Simulation summary

With r²SCAN+rVV10, we obtain for CaBi2Te4 (space group R-3m) a distance between the nearest bismuth and tellurium atoms of 3.06 Å and a distance between the nearest calcium and tellurium atoms of 3.16 Å.

With r²SCAN, we obtain for Ba2AgAl (space group P2_1/m) a distance between the nearest silver and aluminum atoms of 2.64 Å and a distance between the nearest barium and silver atoms of 3.37 Å.

Calculations on Yb3Pd4 (space group R-3) with r²SCAN yield a closest Pd–Pd contact distance of 2.85 Å and a distance between the nearest ytterbium and palladium atoms of 2.85 Å.

Calculations on La3Ir2Cu3 (space group Cmcm) with r²SCAN yield a closest Cu–Cu contact distance of 2.40 Å, a distance between the nearest iridium and copper atoms of 2.52 Å and a distance between the nearest lanthanum and iridium atoms of 3.02 Å.

Calculations on La3PbC (space group Pm-3m) with r²SCAN yield a distance between the nearest lanthanum and carbon atoms of 2.62 Å and a distance between the nearest lanthanum and lead atoms of 3.70 Å.

With r²SCAN, we obtain for Y2Fe4Co13 (space group R3m) a distance between the nearest iron and cobalt atoms of 2.30 Å, a closest Co–Co contact distance of 2.39 Å and a distance between the nearest yttrium and cobalt atoms of 2.97 Å.

With r²SCAN+rVV10, we obtain for KPaP2 (space group R-3m) a distance between the nearest protactinium and phosphorus atoms of 2.76 Å and a distance between the nearest potassium and phosphorus atoms of 3.32 Å.

With r²SCAN, we obtain for CsIr(PO4)2 (space group C2/m) a distance between the nearest phosphorus and oxygen atoms of 1.48 Å, a distance between the nearest iridium and oxygen atoms of 1.95 Å and a distance between the nearest cesium and oxygen atoms of 3.11 Å.

Calculations on CaMgIr (space group Pnma) with r²SCAN yield a distance between the nearest magnesium and iridium atoms of 2.69 Å and a distance between the nearest calcium and iridium atoms of 3.01 Å.

With r²SCAN+rVV10, we obtain for BaCuSnAs2 (space group C2/m) a distance between the nearest copper and arsenic atoms of 2.44 Å, a distance between the nearest tin and arsenic atoms of 2.66 Å and a distance between the nearest barium and arsenic atoms of 3.28 Å.

Calculations on CaLa5S8 (space group I-4) with r²SCAN yield a distance between the nearest calcium and sulfur atoms of 2.89 Å and a distance between the nearest lanthanum and sulfur atoms of 2.92 Å.

With r²SCAN+U, we obtain for Ba3CoPu2O9 (space group P-3m1) a distance between the nearest plutonium and oxygen atoms of 2.08 Å, a distance between the nearest cobalt and oxygen atoms of 2.11 Å and a distance between the nearest barium and oxygen atoms of 2.92 Å.

With r²SCAN, we obtain for SrPd2Ge2 (space group I4/mmm) a distance between the nearest palladium and germanium atoms of 2.52 Å and a distance between the nearest strontium and palladium atoms of 3.38 Å.

With r²SCAN, we obtain for KNa2InF6 (space group R3) a distance between the nearest indium and fluorine atoms of 2.08 Å, a distance between the nearest sodium and fluorine atoms of 2.21 Å and a distance between the nearest potassium and fluorine atoms of 2.53 Å.

With r²SCAN, we obtain for Eu2BiS4 (space group Pnma) a distance between the nearest bismuth and sulfur atoms of 2.65 Å and a distance between the nearest europium and sulfur atoms of 2.83 Å.

With r²SCAN, we obtain for K3Nd(PO4)2 (space group P2_1/m) a distance between the nearest phosphorus and oxygen atoms of 1.52 Å, a distance between the nearest neodymium and oxygen atoms of 2.35 Å and a distance between the nearest potassium and oxygen atoms of 2.66 Å.

With r²SCAN, we obtain for HoCo3Ga2 (space group P6/mmm) a closest Co–Co contact distance of 2.39 Å, a distance between the nearest cobalt and gallium atoms of 2.45 Å and a distance between the nearest holmium and cobalt atoms of 2.80 Å.

With r²SCAN+rVV10, we obtain for C16H13BrO2S (space group P-1) a distance between the nearest carbon and hydrogen atoms of 1.08 Å, a distance between the nearest carbon and oxygen atoms of 1.37 Å, a closest C–C contact distance of 1.38 Å, a distance between the nearest oxygen and sulfur atoms of 1.50 Å and a distance between the nearest carbon and bromine atoms of 1.90 Å.

With r²SCAN+rVV10, we obtain for BaEuAg2As2 (space group P-3m1) a distance between the nearest silver and arsenic atoms of 2.63 Å, a distance between the nearest europium and silver atoms of 3.24 Å and a distance between the nearest barium and arsenic atoms of 3.46 Å.

With r²SCAN+rVV10, we obtain for Ba2PdPH (space group P2_1/m) a distance between the nearest palladium and hydrogen atoms of 1.75 Å, a distance between the nearest palladium and phosphorus atoms of 2.58 Å and a distance between the nearest barium and hydrogen atoms of 2.69 Å.

Calculations on YPd2Sn2 (space group I4/mmm) with r²SCAN yield a distance between the nearest palladium and tin atoms of 2.62 Å and a distance between the nearest yttrium and tin atoms of 3.46 Å.

With r²SCAN, we obtain for Y6Al2Sn (space group Immm) a closest Al–Al contact distance of 2.59 Å, a distance between the nearest yttrium and aluminum atoms of 2.97 Å and a distance between the nearest yttrium and tin atoms of 3.24 Å.

With r²SCAN+rVV10, we obtain for CsBiHg2S4 (space group I222) a distance between the nearest mercury and sulfur atoms of 2.35 Å, a distance between the nearest bismuth and sulfur atoms of 2.72 Å and a distance between the nearest cesium and sulfur atoms of 3.54 Å.

Calculations on Sr5B4TeO14 (space group P4/mnc) with r²SCAN yield a distance between the nearest boron and oxygen atoms of 1.35 Å, a distance between the nearest tellurium and oxygen atoms of 1.88 Å and a distance between the nearest strontium and oxygen atoms of 2.47 Å.